1. LaS3Y (P21/m): r2SCAN meta-GGA vibrational entropy S_vib at T = 50 K 14.5 J/(mol K), vibrational entropy S_vib at T = 100 K 49.5 J/(mol K), vibrational entropy S_vib at T = 200 K 113.0 J/(mol K), vibrational entropy S_vib at T = 298 K 157.5 J/(mol K), vibrational entropy S_vib at T = 600 K 241.5 J/(mol K), vibrational entropy S_vib at T = 1000 K 304.5 J/(mol K)
2. ILaNiO6 (P312): r2SCAN meta-GGA vibrational entropy S_vib at T = 50 K 13.5 J/(mol K), vibrational entropy S_vib at T = 100 K 46.8 J/(mol K), vibrational entropy S_vib at T = 200 K 117.0 J/(mol K), vibrational entropy S_vib at T = 298 K 177.3 J/(mol K), vibrational entropy S_vib at T = 600 K 311.4 J/(mol K), vibrational entropy S_vib at T = 1000 K 420.3 J/(mol K)
3. K2AgSb (Cmcm): r²SCAN+rVV10 vibrational entropy S_vib at T = 50 K 38.0 J/(mol K), vibrational entropy S_vib at T = 100 K 87.6 J/(mol K), vibrational entropy S_vib at T = 200 K 150.8 J/(mol K), vibrational entropy S_vib at T = 298 K 189.2 J/(mol K), vibrational entropy S_vib at T = 600 K 258.4 J/(mol K), vibrational entropy S_vib at T = 1000 K 309.2 J/(mol K)
4. ScAlV2O6 (P1): r²SCAN+U vibrational entropy S_vib at T = 50 K 3 J/(mol K), vibrational entropy S_vib at T = 100 K 21 J/(mol K), vibrational entropy S_vib at T = 200 K 82 J/(mol K), vibrational entropy S_vib at T = 298 K 146 J/(mol K), vibrational entropy S_vib at T = 600 K 292 J/(mol K), vibrational entropy S_vib at T = 1000 K 412 J/(mol K)
5. Chevrel-phase Mo6S8Y (R-3): r2SCAN meta-GGA vibrational entropy S_vib at T = 50 K 38 J/(mol K), vibrational entropy S_vib at T = 100 K 106 J/(mol K), vibrational entropy S_vib at T = 200 K 264 J/(mol K), vibrational entropy S_vib at T = 298 K 387 J/(mol K), vibrational entropy S_vib at T = 600 K 632 J/(mol K), vibrational entropy S_vib at T = 1000 K 819 J/(mol K)
6. Cu3O4Sr (Cmmm): r2SCAN meta-GGA vibrational entropy S_vib at T = 50 K 15.2 J/(mol K), vibrational entropy S_vib at T = 100 K 53.6 J/(mol K), vibrational entropy S_vib at T = 200 K 129.6 J/(mol K), vibrational entropy S_vib at T = 298 K 190.4 J/(mol K), vibrational entropy S_vib at T = 600 K 315.2 J/(mol K), vibrational entropy S_vib at T = 1000 K 413.6 J/(mol K)
7. AgBi2O6Rh (R3): r2SCAN meta-GGA vibrational entropy S_vib at T = 50 K 33 J/(mol K), vibrational entropy S_vib at T = 100 K 88 J/(mol K), vibrational entropy S_vib at T = 200 K 185 J/(mol K), vibrational entropy S_vib at T = 298 K 262 J/(mol K), vibrational entropy S_vib at T = 600 K 420 J/(mol K), vibrational entropy S_vib at T = 1000 K 543 J/(mol K)
8. Ba2MoO6Y (P-1): r²SCAN+U vibrational entropy S_vib at T = 50 K 24 J/(mol K), vibrational entropy S_vib at T = 100 K 80 J/(mol K), vibrational entropy S_vib at T = 200 K 182 J/(mol K), vibrational entropy S_vib at T = 298 K 259 J/(mol K), vibrational entropy S_vib at T = 600 K 416 J/(mol K), vibrational entropy S_vib at T = 1000 K 540 J/(mol K)
9. MoSeS (P-3m1): r²SCAN+rVV10 vibrational entropy S_vib at T = 50 K 4.8 J/(mol K), vibrational entropy S_vib at T = 100 K 18.6 J/(mol K), vibrational entropy S_vib at T = 200 K 49.5 J/(mol K), vibrational entropy S_vib at T = 298 K 74.1 J/(mol K), vibrational entropy S_vib at T = 600 K 122.7 J/(mol K), vibrational entropy S_vib at T = 1000 K 160.2 J/(mol K)
10. BaCd2Ge2 (I4/mmm): r2SCAN meta-GGA vibrational entropy S_vib at T = 50 K 40.5 J/(mol K), vibrational entropy S_vib at T = 100 K 99.5 J/(mol K), vibrational entropy S_vib at T = 200 K 177.0 J/(mol K), vibrational entropy S_vib at T = 298 K 225.0 J/(mol K), vibrational entropy S_vib at T = 600 K 311.0 J/(mol K), vibrational entropy S_vib at T = 1000 K 374.5 J/(mol K)
11. BFeO3 (Pnma): r²SCAN+U vibrational entropy S_vib at T = 50 K 1.5 J/(mol K), vibrational entropy S_vib at T = 100 K 11.0 J/(mol K), vibrational entropy S_vib at T = 200 K 39.5 J/(mol K), vibrational entropy S_vib at T = 298 K 67.0 J/(mol K), vibrational entropy S_vib at T = 600 K 132.0 J/(mol K), vibrational entropy S_vib at T = 1000 K 189.0 J/(mol K)
12. NiIn2SnO6 (R3): r²SCAN+U vibrational entropy S_vib at T = 50 K 11 J/(mol K), vibrational entropy S_vib at T = 100 K 45 J/(mol K), vibrational entropy S_vib at T = 200 K 124 J/(mol K), vibrational entropy S_vib at T = 298 K 194 J/(mol K), vibrational entropy S_vib at T = 600 K 346 J/(mol K), vibrational entropy S_vib at T = 1000 K 468 J/(mol K)
13. Se2Zr (P21/m): r2SCAN meta-GGA vibrational entropy S_vib at T = 50 K 11.1 J/(mol K), vibrational entropy S_vib at T = 100 K 36.6 J/(mol K), vibrational entropy S_vib at T = 200 K 78.3 J/(mol K), vibrational entropy S_vib at T = 298 K 105.9 J/(mol K), vibrational entropy S_vib at T = 600 K 156.9 J/(mol K), vibrational entropy S_vib at T = 1000 K 194.7 J/(mol K)
14. Ca3Ga4O9 (Cmm2): r2SCAN meta-GGA vibrational entropy S_vib at T = 50 K 19 J/(mol K), vibrational entropy S_vib at T = 100 K 80 J/(mol K), vibrational entropy S_vib at T = 200 K 213 J/(mol K), vibrational entropy S_vib at T = 298 K 323 J/(mol K), vibrational entropy S_vib at T = 600 K 563 J/(mol K), vibrational entropy S_vib at T = 1000 K 757 J/(mol K)
15. CaFS2Sn (P4/nmm): r²SCAN+rVV10 vibrational entropy S_vib at T = 50 K 12.5 J/(mol K), vibrational entropy S_vib at T = 100 K 44.5 J/(mol K), vibrational entropy S_vib at T = 200 K 105.0 J/(mol K), vibrational entropy S_vib at T = 298 K 148.5 J/(mol K), vibrational entropy S_vib at T = 600 K 231.5 J/(mol K), vibrational entropy S_vib at T = 1000 K 294.5 J/(mol K)
16. S3Sr (P-421m): r2SCAN meta-GGA vibrational entropy S_vib at T = 50 K 14.8 J/(mol K), vibrational entropy S_vib at T = 100 K 45.6 J/(mol K), vibrational entropy S_vib at T = 200 K 95.2 J/(mol K), vibrational entropy S_vib at T = 298 K 130.0 J/(mol K), vibrational entropy S_vib at T = 600 K 196.0 J/(mol K), vibrational entropy S_vib at T = 1000 K 246.0 J/(mol K)
17. ZnSnF4 (P-1): r2SCAN meta-GGA vibrational entropy S_vib at T = 50 K 20.4 J/(mol K), vibrational entropy S_vib at T = 100 K 58.2 J/(mol K), vibrational entropy S_vib at T = 200 K 127.2 J/(mol K), vibrational entropy S_vib at T = 298 K 178.2 J/(mol K), vibrational entropy S_vib at T = 600 K 276.6 J/(mol K), vibrational entropy S_vib at T = 1000 K 351.6 J/(mol K)
18. BiFeO6Sb (P-3): r²SCAN+U vibrational entropy S_vib at T = 50 K 12.6 J/(mol K), vibrational entropy S_vib at T = 100 K 44.1 J/(mol K), vibrational entropy S_vib at T = 200 K 115.2 J/(mol K), vibrational entropy S_vib at T = 298 K 177.3 J/(mol K), vibrational entropy S_vib at T = 600 K 313.2 J/(mol K), vibrational entropy S_vib at T = 1000 K 422.1 J/(mol K)
19. S3Sn2Tl2 (C2/c): r²SCAN+rVV10 vibrational entropy S_vib at T = 50 K 76.3 J/(mol K), vibrational entropy S_vib at T = 100 K 151.9 J/(mol K), vibrational entropy S_vib at T = 200 K 253.4 J/(mol K), vibrational entropy S_vib at T = 298 K 318.5 J/(mol K), vibrational entropy S_vib at T = 600 K 438.2 J/(mol K), vibrational entropy S_vib at T = 1000 K 526.4 J/(mol K)
20. BRh (P63/mmc): r2SCAN meta-GGA vibrational entropy S_vib at T = 50 K 1.8 J/(mol K), vibrational entropy S_vib at T = 100 K 9.0 J/(mol K), vibrational entropy S_vib at T = 200 K 25.6 J/(mol K), vibrational entropy S_vib at T = 298 K 40.0 J/(mol K), vibrational entropy S_vib at T = 600 K 70.6 J/(mol K), vibrational entropy S_vib at T = 1000 K 95.0 J/(mol K)
21. ScHf5N6 (C2/m): r2SCAN meta-GGA vibrational entropy S_vib at T = 50 K 17 J/(mol K), vibrational entropy S_vib at T = 100 K 68 J/(mol K), vibrational entropy S_vib at T = 200 K 169 J/(mol K), vibrational entropy S_vib at T = 298 K 254 J/(mol K), vibrational entropy S_vib at T = 600 K 438 J/(mol K), vibrational entropy S_vib at T = 1000 K 584 J/(mol K)
22. AlCs3O3 (P21/c): r2SCAN meta-GGA vibrational entropy S_vib at T = 50 K 51.8 J/(mol K), vibrational entropy S_vib at T = 100 K 109.9 J/(mol K), vibrational entropy S_vib at T = 200 K 189.0 J/(mol K), vibrational entropy S_vib at T = 298 K 245.0 J/(mol K), vibrational entropy S_vib at T = 600 K 355.6 J/(mol K), vibrational entropy S_vib at T = 1000 K 441.7 J/(mol K)
23. Nb2RuPtSn2 (I-42d): r2SCAN meta-GGA vibrational entropy S_vib at T = 50 K 16.2 J/(mol K), vibrational entropy S_vib at T = 100 K 61.2 J/(mol K), vibrational entropy S_vib at T = 200 K 141.0 J/(mol K), vibrational entropy S_vib at T = 298 K 195.6 J/(mol K), vibrational entropy S_vib at T = 600 K 297.0 J/(mol K), vibrational entropy S_vib at T = 1000 K 372.6 J/(mol K)
24. Cu3Mn4O12Sr (Im-3): r²SCAN+U vibrational entropy S_vib at T = 50 K 8 J/(mol K), vibrational entropy S_vib at T = 100 K 54 J/(mol K), vibrational entropy S_vib at T = 200 K 192 J/(mol K), vibrational entropy S_vib at T = 298 K 326 J/(mol K), vibrational entropy S_vib at T = 600 K 624 J/(mol K), vibrational entropy S_vib at T = 1000 K 866 J/(mol K)